Simulation summary

Crystal; Symmetry; Case; Theory; 4ph share of the total scattering rate of heat-carrying phonons at room temperature (HSE06 phonon BTE) [%]; Phonon mean-free-path at a normalised accumulated thermal conductivity of 0.5 at room temperature (Peierls–Boltzmann equation, HSE06) [nm]
sodium calcium ruthenium oxide (NaCa3RuO6); R-3c; temperature: 300; HSE06; 8.0; 21.4